r2SCAN predicts that V3CrMn in Cmcm has a 3d-projected electron count per V site in the occupied bands of 3.9, a vanadium 3d band centre (filled states only, Fermi level at zero) of -1.66 eV, a 3d-projected electron count per Cr site in the occupied bands of 5.3, a chromium 3d band centre (filled states only, Fermi level at zero) of -1.70 eV, a 3d-projected electron count per Mn site in the occupied bands of 5.9 and a manganese 3d band centre (filled states only, Fermi level at zero) of -2.02 eV.
PBEsol predicts that TiNbBi in P4/nmm has a cell volume per atom of 19 A^3/atom.
r2SCAN gives Ba3PdAl10O20 in C2/m a vibrational free energy at 50 K of 82 meV atom⁻¹, a vibrational free energy at 100 K of 80 meV atom⁻¹, a vibrational free energy at 200 K of 73 meV atom⁻¹, a vibrational free energy at 298 K of 60 meV atom⁻¹, a vibrational free energy at 600 K of -15 meV atom⁻¹ and a vibrational free energy at 1000 K of -166 meV atom⁻¹.
r2SCAN gives Pd8BiSb2 in P-1 a G of 31.9 GPa, an elastic modulus (E) of 89.0 GPa, a Poisson ratio of 0.40, a crystal density of 11.3 g cm⁻³, a hydrostatic bulk modulus of 141 GPa and a universal elastic anisotropy index of 0.58.
r2SCAN shifted to the HSE06 gap predicts that Li2NpGeSe4 in P2/m has a calculated absorption edge offset above E_g of 0.14 eV, an E_onset (direct absorption, α = 10/μm) of 2.54 eV, a direct-transition absorption coefficient α(589 nm) of 6.5 per μm and an ideal solar conversion efficiency of a 0.5 micron thick PV cell without phonon-assisted absorption of 27.6 %.
r2SCAN gives bismuth orthoborate in P2/c a m*_h (20° off [10−1]) of 0.46 m₀, an effective mass of holes in the [101] direction of 2.1 m₀ and a hole effective mass along b of 5.3 m₀.
GW (G₀W₀@r2SCAN) gives PbZrO3 in Pbam a calculated E_gap of 4.2 eV.
r2SCAN+rVV10 predicts that SrYSb in I4/mmm has a 4d-projected electron count per Y site in the occupied bands of 2.2, an yttrium 4d band centre (filled states only, Fermi level at zero) of -1.73 eV, a 5s-projected electron count per Sb site in the occupied bands of 1.6, an antimony 5s band centre (filled states only, Fermi level at zero) of -9.80 eV, a 5p-projected electron count per Sb site in the occupied bands of 4.4 and an antimony 5p band centre (filled states only, Fermi level at zero) of -2.99 eV.
r2SCAN+D3(BJ) gives C4HClN2S2 in P21/c (at a pressure of 1.5 GPa) (remark: without LO-TO splitting) an ω_max(Γ) of 3172 1/cm.
r2SCAN+rVV10 gives Fr2ReCl6 in Fm-3m an effective mass of electrons of 3.30 m₀.
r2SCAN+rVV10 gives CoPdSe4 in P2/m a main component V_zz of the EFG tensor at Co of 2.18 ×10²¹ V/m², an EFG asymmetry parameter η at the Co site of 0.65, an abs(C_Q) for Co of 22.1 MHz and a frequency of the uppermost Co NQR line of 4.53 MHz.
HSE06 predicts that the point defect H_i in Sm2CoScO6 in P21/c (remark: 4f levels left out) has a trap level E_t − E_v (+1/0) of 2.52 eV and a donor ionization energy (+1/0) of 1.78 eV.